First-principles data

| compound | symmetry | functional | result |
|---|---|---|---|
| cubic Laves phase HfW2 | - | RPBE | cell volume V 450.8 Å³; number of atoms in the cell 24 |
| triclinic K4PbO4 | P-1, triclinic | PBE | unit-cell volume 401.0 Å³; number of formula units Z 2 |
| tetragonal Ga3N2As | I-4m2, tetragonal | r2SCAN | volume of the conventional unit cell 174.6 Å³; number of formula units Z 2 |
| cubic NbVW2 | Fm-3m, cubic | PBEsol | volume of the conventional unit cell (16 atoms) 245.5 Å³ |
| triclinic CdSnGe2P3As | P1, triclinic | MACE-MPA-0 (machine-learned potential) | cell volume 190.4 Å³; number of formula units Z 1 |
| orthorhombic Sn3C | Imm2, orthorhombic | HSE06 | unit cell volume 415.1 Å³; number of atoms in the cell 16 |
| tetragonal Li4MnVCo2P4 | I-42m, tetragonal | SevenNet-l3i5 (machine-learned potential) | volume of the conventional unit cell 331.0 Å³; number of atoms in the cell 24 |
| wolframite-type ScNbO4 | - | PBEsol | unit cell volume (12 atoms) 138.4 Å³ |
| CdZn4Be3Se8 | P1 | r2SCAN | unit-cell volume 339.2 Å³; number of formula units Z 1 |
| monoclinic ScAs3Se4Te2 | Cm, monoclinic | PET-OMat-S+D3(BJ) (machine-learned potential) | unit-cell volume (Z = 2) 497.7 Å³; volume per atom 24.89 Å³ |
| ReCoGe2 | P21 | PET-OMat-S (machine-learned potential) | unit-cell volume 112.7 Å³; number of formula units Z 2; volume per atom 14.08 Å³ |
| ScCr2As2 | P4/nmm | r2SCAN+rVV10 | cell volume 171.1 Å³; number of atoms in the cell 10 |